Calculated properties

rhombohedral AcGaO3 (actinium gallium oxide) in R-3c | DFT (r2SCAN) | unit cell volume (hexagonal axes) 369.6 Å³ | number of atoms in the cell 30